First-principles data

compound & symmetry & functional & result \\
\hline
tetragonal ZnWV$_2$ & P4/mmm & r2SCAN & E$_{coh}$ 4.73 eV per atom; DOS at the Fermi level 0.25 per eV per atom; Sommerfeld constant without mass enhancement 2.36 mJ/(mol K²); density 10.24 g/cc; energy of formation including the spin-orbit interaction -0.024 eV per atom \\
CrCo2Pt9 & P4/mmm & r2SCAN & E$_{coh}$ 5.54 eV per atom; DOS at the Fermi level 1.08 per eV per atom; Sommerfeld constant without mass enhancement 30.5 mJ/(mol K²); density 18.26 g/cc; energy of formation including the spin-orbit interaction -0.182 eV per atom \\
BaSrCu3AmO6 & P4mm & r2SCAN & E$_{coh}$ 4.92 eV per atom; DOS at the Fermi level 0.11 per eV per atom; Sommerfeld constant without mass enhancement 3.2 mJ/(mol K²); density 7.20 g/cc; energy of formation including the spin-orbit interaction -2.028 eV per atom \\
tetragonal IrMnHf$_2$ & P4/mmm & r2SCAN & E$_{coh}$ 6.36 eV per atom; DOS at the Fermi level 0.23 per eV per atom; Sommerfeld constant without mass enhancement 2.12 mJ/(mol K²); density 15.31 g/cc; energy of formation including the spin-orbit interaction -0.603 eV per atom \\
orthorhombic In$_5$Pd & Pmma & r2SCAN & E$_{coh}$ 2.91 eV per atom; DOS at the Fermi level 0.35 per eV per atom; Sommerfeld constant without mass enhancement 4.86 mJ/(mol K²); density 8.03 g/cc \\
monoclinic U$_2$ThCs$_3$Te$_6$ & C2/m & r2SCAN+rVV10 & E$_{coh}$ 4.29 eV per atom; DOS at the Fermi level 0.34 per eV per atom; Sommerfeld constant without mass enhancement 9.5 mJ/(mol K²); density 6.42 g/cc; energy of formation including the spin-orbit interaction -1.289 eV per atom \\
rhombohedral PbSb$_2$Po$_4$ & R$\bar{3}$m & r2SCAN+rVV10 & E$_{coh}$ 2.76 eV per atom; DOS at the Fermi level 0.003 per eV per atom; Sommerfeld constant without mass enhancement 0.042 mJ/(mol K²); density 8.74 g/cc \\
Hf3NiPd2Ga3 & P-6 & r2SCAN & E$_{coh}$ 5.22 eV per atom; DOS at the Fermi level 0.20 per eV per atom; Sommerfeld constant without mass enhancement 4.32 mJ/(mol K²); density 11.42 g/cc; energy of formation including the spin-orbit interaction -0.724 eV per atom \\